Simulation summary

Be5Se2Te3 in I-4m2, Be_i center by DD-RSH-CAM (remark: further charges may be stable) -> transition level ε(2+/1+) measured from the VBM 1.53 eV, transition level ε(2+/1+) measured down from the CBM 1.42 eV, transition level ε(1+/0) measured from the VBM 2.23 eV, transition level ε(1+/0) measured down from the CBM 0.72 eV